monoclinic SnAgCl6 (C2/m) / r2SCAN+rVV10 / effective mass of electrons in the layer plane: 6.5 mₑ / conduction-band density-of-states effective mass: 11 mₑ / effective density of states in the conduction band at 300 K: 8.8e+20 cm^-3 / gap to the next-higher conduction band in the same spin channel: 2.11 eV / effective mass of holes: 7.5 mₑ / in-plane effective mass of holes: 8.5 mₑ
orthorhombic CdAsP (I212121), O_P, in the growth environment that most promotes this defect / r2SCAN with HSE06 band edges (remark: further charges may be stable) / formation energy for EF in the middle of the band gap: 2.12 eV
olivine MnLiAsO4 / r2SCAN+U and HSE06 / static relative permittivity: 9.1
monoclinic SrNaB5O9 (P21/c) / r2SCAN / effective mass of electrons at an angle of 5° to the crystallographic c axis: 0.53 mₑ / effective mass of electrons along the crystallographic b axis: 0.63 mₑ / mn* at 5° to the bc-plane normal: 0.83 mₑ
triclinic HfCu8Si3S12 (P1) / B3LYP / calculated energy gap: 2.69 eV
θ-Ga2Cu(001) slab (P4/mmm), 5.8 Å thick / r2SCAN / calculated energy gap: 0.00 eV
monoclinic Fe2O3H3Cl (C2/m) / r2SCAN+U / calculated energy gap: 2.57 eV
tetragonal PdV2 (P4/nmm), P = 4 GPa / HSE06 (remark: doubtful: the k-mesh, or the interpolation on it, may be too coarse; without LO-TO splitting) / highest optical phonon frequency at Γ: 362 cm⁻¹